1. FeGaO3 (P63/mmc): optB86b-vdW (remark: not the ground state) unit cell volume (10 atoms) 106.3 Å³
2. In3SbS6 (P21/m, #11): DFT (PBEsol) unit cell volume (20 atoms) 455.6 Å³
3. SrIn2Cl4 (I-42d, #122): r2SCAN+rVV10 unit cell volume (Z = 4) 775.0 Å³
4. Sr2AgIn12 (P4/nbm, #125): r2SCAN meta-GGA unit cell volume 828.9 Å³, number of atoms in the cell 30
5. CsAuBr2Cl (I4/mmm, #139): r2SCAN+rVV10 unit cell volume 637.8 Å³, number of formula units Z 4
6. SnCd3STe3 (P3m1, #156): r2SCAN meta-GGA unit cell volume (Z = 1) 271.8 Å³, volume per atom 33.98 Å³
7. CsYW2O8 (P-3m1, #164): PBE0 unit cell volume 264.4 Å³, number of formula units Z 1
8. CdVO3Cl (Pnma): HSE06 hybrid DFT unit cell volume 403.7 Å³, number of atoms in the cell 24, volume per atom 16.82 Å³
9. C18H32MnN2O8P2 (P-1): r2SCAN+rVV10 unit cell volume 557.5 Å³, number of formula units Z 1
10. NaLa2TlS4 (P2/m, #10): r2SCAN meta-GGA unit cell volume (Z = 1) 222.7 Å³
11. NbO2 (I41/a, #88): DFT (PBE) unit cell volume 570.1 Å³, number of atoms in the cell 48
12. zinc-blende SiGe: r2SCAN meta-GGA unit cell volume (8 atoms) 170.5 Å³